Crystal & Space group & Functional & Lowest zone-center optical phonon frequency (negative if imaginary) [1/cm] \\
\hline
RhPt2Si & C2/m & MACE-MPA-0 (machine-learned potential) & 49.46 \\
Na2HgSnCl6 & R3 & PBEsol & 51.64 \\